{"compound": "Cd3MgS4", "space_group": "P-43m, #215", "method": "HSE06 hybrid DFT", "calculated Eg^dir [eV]": 2.70}